Computed values

Compound, Space group, Theory, Density of electronic states g(E) within roughly 0.2 eV on either side of the Fermi level [states/eV per atom]
Zr4RuAu, No. 123, DFT (LDA), 0.636